compound, space group, functional, result
KCuRhF6 (potassium copper rhodium fluoride), Imma, r²SCAN+U, unit cell volume 547.2 Å³; number of atoms in the cell 36
HfPtNiZn, F-43m, HSE12+SOC, volume of the conventional unit cell (Z = 4) 242.0 Å³; volume per atom 15.13 Å³
Mg6GaSn, P4/mmm, HSE06, cell volume (8 atoms) 171.0 Å³
Cu2HfSe3 (copper hafnium selenide), C2/m, r²SCAN, unit cell volume (Z = 4) 501.6 Å³
Cu2GaBSe3S, Pm, r²SCAN, volume of the conventional unit cell (16 atoms) 297.9 Å³
Cu8Cd3PdSn4Te8Se8, Imm2, r²SCAN+rVV10, unit cell volume (Z = 2) 1692 Å³
Gd4GaSbS9, Aea2, r²SCAN+D4, conventional cell volume (Z = 8) 2665 Å³
Ba2Se3 (barium selenide), P-1, PBEsol, volume of the unit cell (Z = 1) 163.4 Å³